Simulation summary

Be3N2 (space group Ia-3), electrons by r2SCAN + spin-orbit coupling → maximum power factor per unit relaxation time (PF/τ) for Seebeck magnitudes ≥ 100 μV/K at 600 K 18 ×10¹⁰ W/(m K² s)
fcc Ag(111)/β-TeO3(0001) by r2SCAN+rVV10 → shortest nearest-neighbour distance across the interface 2.23 angstrom, interface dipole Δ -3.46 eV
tetragonal rutile vanadium dioxide, at 2.5 GPa by DFT-PBEsol → electronic density of states near the Fermi level (within about 0.2 eV) 0.499 states/eV per atom, spin polarization P close to the Fermi level 79.13 %, highest spin moment of any atom 0.852 μ_B
Ba2CaPdO6 (space group Fm-3m) by DFT (r2SCAN) → ⟨q_Bader⟩(Ba) 1.60 e, ⟨q_Bader⟩(Ca) 1.55 e, ⟨q_Bader⟩(Pd) 1.73 e, ⟨q_Bader⟩(O) -1.08 e